Computed values

PBE+rVV10L predicts that orthorhombic CoFe [Cmmm, no. 65] has a total spin moment of 4.23 μB/formula unit.
HSE06+D3 predicts that monoclinic Hg3S4Tl2 [C2/c, no. 15] has a total spin moment of 0.00 μB/formula unit.
PBEsol gives rhombohedral MgMnO6PbZn [R3, no. 146] (remark: another spin order may be lower) a total spin moment of 3.0 μB/formula unit.
B3LYP gives hexagonal As2Nb9S10 [P-62m, no. 189] a total spin moment of 0.87 μB/formula unit.
WC predicts that VCrRu2 [P4/mmm] (remark: another spin order may be lower) has a total spin moment of 2.44 μB/formula unit.
r2SCAN gives rhombohedral Nb3O6Sc [R32, no. 155] a total spin moment of 0.00 μB/formula unit.
r2SCAN+rVV10 predicts that tetragonal tin(IV) selenide [I4/mcm, no. 140] has a total spin moment of 0.00 μB/formula unit.
r2SCAN predicts that orthorhombic stannic oxide [Pnma, no. 62] has a total spin moment of 0.00 μB/formula unit.
r2SCAN predicts that rhombohedral Ni4P2Sr [R-3m, no. 166] has a total spin moment of 0.00 μB/formula unit.
PBE predicts that tetragonal NiU6 [I4/mcm, no. 140] has a total spin moment of 0.00 μB/formula unit.
r2SCAN+D4 predicts that monoclinic lanthanum oxide hydroxide [P21, no. 4] has a total spin moment of 0.00 μB/formula unit.
PBE predicts that RuNi2Ga [Fm-3m] (remark: another spin order may be lower) has a total spin moment of 1.21 μB/formula unit.